DFT results

According to GGA-PBEsol, ZrNi5 in Cmmm (in the TiNi5 lattice) (remark: without LO-TO splitting) has a highest phonon wavenumber at q = 0 (without LO–TO splitting) of 308 cm-1. According to r2SCAN+rVV10, the (0 1 1) surface of C16H12MnN2O4 in P-1 (NH termination above H (out of CH), C, C, 2 C (out of C2H) and H) has a μ_loc (topmost Mn atoms) of 4.09 Bohr magnetons. At the HSE06+D3 level, Mg2ZnSeS2 in Cmc21 shows a V/N of 22 Å³/atom. At the PET-OMat-S+D3(BJ) (machine-learned potential) level, chalcopyrite ZnSnP2 in I-42d (+1.6% biaxial strain in the (100) plane) shows a V/N of 23 Å³/atom.